r2SCAN meta-GGA predicts that Sr2Mg5Al5 [Pmmm, No. 47] has a dNN(Mg–Al) of 2.88 Å, a NN Mg–Mg separation of 2.95 Å and a dNN(Sr–Mg) of 3.33 Å.
r2SCAN meta-GGA predicts that Sc2CoIr [P4/mmm, No. 123] has a dNN(Sc–Co) of 2.73 Å and a dNN(Sc–Ir) of 2.77 Å.
r²SCAN+rVV10 gives Ba3CuAg [C2/m] a NN Cu–Cu separation of 2.43 Å, a NN Ag–Ag separation of 3.06 Å, a dNN(Ba–Cu) of 3.13 Å and a dNN(Ba–Ag) of 3.38 Å.
r²SCAN+rVV10 gives Gd2Y2CBr5 [C2/m, No. 12] a dNN(Y–C) of 2.40 Å, a dNN(Gd–C) of 2.53 Å, a dNN(Y–Br) of 2.85 Å and a dNN(Gd–Br) of 2.91 Å.
r²SCAN+U predicts that Li3V5O10 [P-1, No. 2] has a dNN(V–O) of 1.75 Å and a dNN(Li–O) of 1.93 Å.
r2SCAN meta-GGA gives Sr2AgAu3As4 [P-4m2] a dNN(Au–As) of 2.52 Å, a dNN(Ag–As) of 2.71 Å and a dNN(Sr–As) of 3.42 Å.
r2SCAN meta-GGA predicts that ScNiPd [C2/m, No. 12] has a dNN(Sc–Ni) of 2.60 Å, a dNN(Ni–Pd) of 2.72 Å and a NN Pd–Pd separation of 2.73 Å.
r2SCAN meta-GGA gives TiFeCoSn [F-43m, No. 216] a dNN(Fe–Sn) of 2.63 Å, a dNN(Ti–Co) of 2.63 Å and a dNN(Ti–Fe) of 2.63 Å.
r2SCAN meta-GGA gives Mg6Pt5Ag [P2/m, No. 10] a dNN(Mg–Pt) of 2.71 Å and a dNN(Mg–Ag) of 2.78 Å.
r²SCAN+U predicts that LiCu2F5 [Cmcm, No. 63] has a dNN(Li–F) of 1.86 Å and a dNN(Cu–F) of 1.88 Å.
r²SCAN+U gives NiF3 [R-3, No. 148] a dNN(Ni–F) of 1.79 Å.
r2SCAN meta-GGA predicts that Nb4Rh3Ir [Pmmm] has a dNN(Nb–Ir) of 2.78 Å and a dNN(Nb–Rh) of 2.78 Å.